With r2SCAN meta-GGA, we obtain for Al$_{5}$B$_{4}$Os$_{8}$V in No. 123 a magnetic moment of 0.00 μB per atom.